Simulation summary

formula	space group	case	theory	γel [mJ/(mol K²)]
AgNbHf	P4/nmm	(001) face, 9.6-Å-thick slab	PBEsol+DMFT	13.911
Co6WNb	Pmm2	-	PBEsol+DMFT	46.160
β-GaCo	-	-	PBEsol+DMFT	3.718
Al2PtCo	P21	-1.5% strain applied along the [100] axis	PBEsol+DMFT	12.124